At the dielectric-dependent PBE0 level, the amorphous Nb0.7Si0.3O2.35–GaN interface (remark: a learned potential made the glass) shows a calculated gate dielectric bandgap of 5.714 eV.

At the dielectric-dependent PBE0 level, amorphous Ca0.7Ti0.3O0.79N0.34 on GaN (remark: a learned potential made the glass) shows a calculated gate dielectric bandgap of 4.167 eV.

At the dielectric-dependent PBE0 level, the amorphous P2Ti2O9–4H-SiC interface (remark: a learned potential made the glass) shows a calculated gate dielectric bandgap of 6.03 eV.

According to dielectric-dependent PBE0, the amorphous BO1.29N0.14–Si interface (remark: a learned potential made the glass; this method failed its lab check) has a calculated gate dielectric bandgap of 9.322 eV.

According to dielectric-dependent PBE0, amorphous Y0.6Ti0.4O1.7 on monolayer MoS2 (remark: a learned potential made the glass; this method failed its lab check) has a calculated gate dielectric bandgap of 5.472 eV.

According to dielectric-dependent PBE0, amorphous Lu0.7Ba0.3O1.35 on 4H-SiC (remark: a learned potential made the glass) has a calculated gate dielectric bandgap of 5.299 eV.

At the dielectric-dependent PBE0 level, the amorphous Al0.5B0.5O0.91N0.39–GaN interface (remark: a learned potential made the glass) shows a calculated gate dielectric bandgap of 6.79 eV.

At the dielectric-dependent PBE0 level, the amorphous Al0.5Mg0.5O0.91N0.23–4H-SiC interface (remark: a learned potential made the glass) shows a calculated gate dielectric bandgap of 5.022 eV.